{"compound": "cubic Mn", "space_group": "Fm-3m", "method": "MEAM (force field)", "cell volume V [Å³]": 50.07, "number of atoms in the cell": 4}
{"compound": "monoclinic Br5FeLi2", "space_group": "Cm", "method": "PBEsol", "cell volume V (Z = 2) [Å³]": 423.8, "volume per atom [Å³]": 26.49}
{"compound": "tetragonal Cs2F5OSb", "space_group": "I4mm", "method": "r2SCAN+D3(BJ)-ATM", "cell volume V [Å³]": 384.1, "number of formula units Z": 2}
{"compound": "monoclinic CsKO", "space_group": "P21/c", "method": "r2SCAN", "cell volume V [Å³]": 334.3, "number of formula units Z": 4}